DFT results

| Formula | Space group | Method | Result |
|---|---|---|---|
| tin monocarbide (SnC) | Imm2, No. 44 | HSE | cell volume V (Z = 6) 192.9 Å³ |
| Sc₄Hf₃O₁₂ | P1̄, No. 2 | GGA-PBEsol | volume of the unit cell (Z = 1) 217.9 Å³ |
| RbZn(CO₃)F | P6̄, No. 174 | r²SCAN | unit cell volume 96.60 Å³; number of atoms in the cell 7 |
| Rb₂SSe₂ | Cmc2₁, No. 36 | GGA-PBEsol | unit-cell volume (20 atoms) 637.2 Å³; volume per atom 31.86 Å³ |